Computed values

| crystal | symmetry | method | volume [Å³ per atom] |
|---|---|---|---|
| cubic perovskite BaSiO3 | Pm-3m | HSE06 | 10.8 |